Calculated properties

MACE-MPA-0 (machine-learned potential) run on ordered Ge0.25Si0.75 (R-3m, rhombohedral) finished: unit cell volume (hexagonal axes) = 505.2 Å³, number of atoms in the cell = 24
rMS-RPBEl run on Fr2S3 (Cmc21) (remark: doubtful: it relaxed to a cell whose proportions differ from the given one's by over 8%) finished: unit cell volume (20 atoms) = 859.2 Å³, volume per atom = 42.96 Å³
DFT (LDA) run on 2H-SiGe finished: unit cell volume = 83.63 Å³, number of formula units Z = 2
WC run on antiperovskite Sr3SnO (Pm-3m) finished: unit cell volume = 132.7 Å³, number of atoms in the cell = 5, volume per atom = 26.55 Å³
DFT-PBE run on CaZnPt2F12 (P-1) finished: unit cell volume = 231.9 Å³, number of formula units Z = 1
DFT-r2SCAN run on WNb8 (I4/mmm, tetragonal) finished: unit cell volume = 319.5 Å³, number of formula units Z = 2
DFT-PBEsol run on AlTi2N (P63/mmc, hexagonal) finished: unit cell volume (Z = 2) = 102.9 Å³
r2SCAN+rVV10 run on HgP (R-3m, rhombohedral) finished: unit cell volume (hexagonal axes, 12 atoms) = 276.4 Å³, volume per atom = 23.03 Å³
r2SCAN+SOC run on BaZn4Si3 (P4/mmm) finished: unit cell volume = 151.3 Å³, number of atoms in the cell = 8
DFT (LDA) run on SnCdO2 (P4/nmm) finished: unit cell volume = 121.6 Å³, number of formula units Z = 2, volume per atom = 15.20 Å³
DFT-PBEsol run on MgSe (R3m, rhombohedral) finished: unit cell volume (hexagonal axes) = 784.7 Å³, number of atoms in the cell = 30
DFT-PBE run on Al5InP6 (P3m1, trigonal) finished: unit cell volume = 261.2 Å³, number of atoms in the cell = 12